CaMnB4 in #55 by r2SCAN, harmonic, at constant volume => r2SCAN harmonic phonon heat capacity at 298 K 94.8 J/(mol K)
Ti7GaC8 in #225 by r2SCAN, harmonic, at constant volume => r2SCAN harmonic phonon heat capacity at 298 K 285 J/(mol K)
Y4In2O in #139 by r2SCAN, harmonic, at constant volume => r2SCAN harmonic phonon heat capacity at 298 K 165.2 J/(mol K)
Li2ScHO2 in P-3m1, element: H by r2SCAN, harmonic, at constant volume => r2SCAN harmonic phonon heat capacity at 298 K 106.8 J/(mol K)
Pd4Ge in #2 by r2SCAN, harmonic, at constant volume => r2SCAN harmonic phonon heat capacity at 298 K 119.5 J/(mol K)
NiPtP4 in #14, element: Pt by r2SCAN, harmonic, at constant volume => r2SCAN harmonic phonon heat capacity at 298 K 123.6 J/(mol K)
Ca3TbAlTi3O12 in #7 by r2SCAN, harmonic, at constant volume => r2SCAN harmonic phonon heat capacity at 298 K 380 J/(mol K)
Y6AlSi2 in #189 by r2SCAN, harmonic, at constant volume => r2SCAN harmonic phonon heat capacity at 298 K 213.3 J/(mol K)
Ba5Bi2O2 in #123 by r2SCAN+rVV10, harmonic, at constant volume => r2SCAN harmonic phonon heat capacity at 298 K 216.9 J/(mol K)
YB3O6 in P-1 by r2SCAN+rVV10, harmonic, at constant volume => r2SCAN harmonic phonon heat capacity at 298 K 139 J/(mol K)
Ag in #63 by r2SCAN, harmonic, at constant volume => r2SCAN harmonic phonon heat capacity at 298 K 24.4 J/(mol K) [measured: Ag (Fm-3m): heat capacity = 25.2 J/(mol K) (298 K)]
matlockite (PbClF) in #129 by r2SCAN, harmonic, at constant volume => r2SCAN harmonic phonon heat capacity at 298 K 71.4 J/(mol K)
LuGaN2 in #33 by r2SCAN, harmonic, at constant volume => r2SCAN harmonic phonon heat capacity at 298 K 76.0 J/(mol K)
ScHfN2 in #123, element: Hf by r2SCAN, harmonic, at constant volume => r2SCAN harmonic phonon heat capacity at 298 K 76.0 J/(mol K)
CoGaGe2 in #164 by r2SCAN, harmonic, at constant volume => r2SCAN harmonic phonon heat capacity at 298 K 93.2 J/(mol K)
TiTe4 in #124 by r2SCAN+rVV10, harmonic, at constant volume => r2SCAN harmonic phonon heat capacity at 298 K 120.5 J/(mol K)
Be8SnTe10 in P2221 by r2SCAN+rVV10, harmonic, at constant volume => r2SCAN harmonic phonon heat capacity at 298 K 405 J/(mol K)
calcite-type InBO3 in #167 by r2SCAN, harmonic, at constant volume => r2SCAN harmonic phonon heat capacity at 298 K 79.0 J/(mol K)
LuB2C2 in #55 by r2SCAN, harmonic, at constant volume => r2SCAN harmonic phonon heat capacity at 298 K 68.0 J/(mol K)
hexagonal Ta2N in #162 by r2SCAN, harmonic, at constant volume => r2SCAN harmonic phonon heat capacity at 298 K 60.9 J/(mol K) [measured: Ta2N (P63/mmc): heat capacity = 67.8 J/(mol K) (300 K, bulk material)]
PdCd7Si8As4P12 in #1 by r2SCAN, harmonic, at constant volume => r2SCAN harmonic phonon heat capacity at 298 K 691 J/(mol K)
LiNbWO6 in #146 by r2SCAN, harmonic, at constant volume => r2SCAN harmonic phonon heat capacity at 298 K 166.5 J/(mol K)
Hf2V3Co in R-3m by r2SCAN, harmonic, at constant volume => r2SCAN harmonic phonon heat capacity at 298 K 139.2 J/(mol K)
ScMo2S4Cl3 in #149 by r2SCAN+rVV10, harmonic, at constant volume => r2SCAN harmonic phonon heat capacity at 298 K 216 J/(mol K)